First-principles data

crystal, space group, theory, states at Fermi level with spin-orbit coupling [per eV per atom]
NiAuGa, Cmcm, r²SCAN, 0.41